First-principles data

Sc3Ni2Ir (space group P4/mmm) by r²SCAN => 3d orbital population per Sc atom (occupied states) 1.9, occupied Sc 3d band center relative to the Fermi level -2.48 eV, 3d orbital population per Ni atom (occupied states) 8.9, occupied Ni 3d band center relative to the Fermi level -2.09 eV, 5d orbital population per Ir atom (occupied states) 8.1, occupied Ir 5d band center relative to the Fermi level -3.16 eV
CH$_2$N$_5$Rb (space group Pnma, orthorhombic) by r²SCAN+rVV10 => 1s orbital population per H atom (occupied states) 0.5, occupied H 1s band centre relative to the VBM -7.28 eV
NbOCl3 (space group P-421m) by r²SCAN+rVV10 => 4d orbital population per Nb atom (occupied states) 2.8, occupied Nb 4d band centre relative to the VBM -2.80 eV, 2p orbital population per O atom (occupied states) 4.7, occupied O 2p band centre relative to the VBM -2.38 eV, 3p orbital population per Cl atom (occupied states) 5.3, occupied Cl 3p band centre relative to the VBM -1.32 eV
PdTaTi$_2$ (space group P4/mmm, tetragonal) by r²SCAN => 3d orbital population per Ti atom (occupied states) 2.8, occupied Ti 3d band center relative to the Fermi level -1.64 eV, 5d orbital population per Ta atom (occupied states) 4.2, occupied Ta 5d band center relative to the Fermi level -1.71 eV, 4d orbital population per Pd atom (occupied states) 9.2, occupied Pd 4d band center relative to the Fermi level -4.00 eV
yttrium(III) telluride (space group P2$_1$/m, monoclinic) by r²SCAN+rVV10 => 4d orbital population per Y atom (occupied states) 1.8, 5s orbital population per Te atom (occupied states) 1.7, occupied Te 5s band centre relative to the VBM -10.38 eV, 5p orbital population per Te atom (occupied states) 4.6, occupied Te 5p band centre relative to the VBM -1.94 eV
C$_{10}$H$_{14}$ClNO$_3$ (space group P2$_1$, monoclinic) by r²SCAN+rVV10 => 2p orbital population per N atom (occupied states) 3.9, occupied N 2p band centre relative to the VBM -8.49 eV, 3p orbital population per Cl atom (occupied states) 5.7, occupied Cl 3p band centre relative to the VBM -1.83 eV
BiLa$_2$O$_6$Rh (space group P2$_1$/c, monoclinic) by r²SCAN => 6p orbital population per Bi atom (occupied states) 1.3, occupied Bi 6p band centre relative to the VBM -5.06 eV, 4d orbital population per Rh atom (occupied states) 7.3, occupied Rh 4d band centre relative to the VBM -2.24 eV, 2p orbital population per O atom (occupied states) 4.9, occupied O 2p band centre relative to the VBM -3.57 eV
AlAu$_3$Ca$_2$Ge$_4$ (space group P$\bar{4}$m2, tetragonal) by r²SCAN => 5d orbital population per Au atom (occupied states) 9.6, occupied Au 5d band center relative to the Fermi level -5.51 eV, 3p orbital population per Al atom (occupied states) 2.2, occupied Al 3p band center relative to the Fermi level -4.87 eV, 4s orbital population per Ge atom (occupied states) 1.6, occupied Ge 4s band center relative to the Fermi level -8.80 eV
C$_6$H$_8$Cl$_2$N$_2$Pd (space group P2/c, monoclinic) by r²SCAN+rVV10 => 2p orbital population per C atom (occupied states) 2.8, occupied C 2p band centre relative to the VBM -5.39 eV, 3p orbital population per Cl atom (occupied states) 5.5, occupied Cl 3p band centre relative to the VBM -2.84 eV
Cs2ZnFe3F12 (space group C2/m) by r²SCAN+U => 2p orbital population per F atom (occupied states) 5.7, occupied F 2p band centre relative to the VBM -5.36 eV
scheelite-type BiLiMo$_2$O$_8$ (space group I$\bar{4}$, tetragonal) by r²SCAN => 2p orbital population per O atom (occupied states) 4.8, occupied O 2p band centre relative to the VBM -2.76 eV
AuHgRbS$_2$ (space group P2/c, monoclinic) by r²SCAN+rVV10 => 3p orbital population per S atom (occupied states) 5.0, occupied S 3p band centre relative to the VBM -2.76 eV
CuCm$_2$(SO$_4$)$_2$(TeO$_3$)$_2$ (space group P$\bar{1}$, triclinic) by r²SCAN+U => 3d orbital population per Cu atom (occupied states) 9.2, occupied Cu 3d band centre relative to the VBM -3.05 eV, number of electrons in occupied 6d states per curium atom 1.1, centre of the filled Cm 6d band with respect to the valence band maximum -3.73 eV, number of electrons in occupied 5f states per curium atom 7.1, centre of the filled Cm 5f band with respect to the valence band maximum -0.67 eV
GaMnNbO$_6$ (space group P4$_2$nm, tetragonal) by r²SCAN+U => 3d orbital population per Mn atom (occupied states) 4.7, occupied Mn 3d band centre relative to the VBM -4.24 eV, 4s orbital population per Ga atom (occupied states) 0.5, occupied Ga 4s band centre relative to the VBM -6.36 eV, 4p orbital population per Ga atom (occupied states) 0.7, occupied Ga 4p band centre relative to the VBM -4.41 eV
BaO$_7$Pr$_2$Sc$_2$ (space group P4$_2$/mnm, tetragonal) by r²SCAN => 5p orbital population per Ba atom (occupied states) 5.9, occupied Ba 5p band centre relative to the VBM -10.64 eV, 5d orbital population per Pr atom (occupied states) 1.2, occupied Pr 5d band centre relative to the VBM -1.99 eV, 3d orbital population per Sc atom (occupied states) 1.2, occupied Sc 3d band centre relative to the VBM -2.12 eV
Cs3Ce2PuSe6 (space group C2/m) by r²SCAN+rVV10 => 5p orbital population per Cs atom (occupied states) 6.0, occupied Cs 5p band centre relative to the VBM -9.48 eV, 5d orbital population per Ce atom (occupied states) 1.7, 4f orbital population per Ce atom (occupied states) 1.2, occupied Ce 4f band centre relative to the VBM -0.24 eV, 6d orbital population per Pu atom (occupied states) 2.0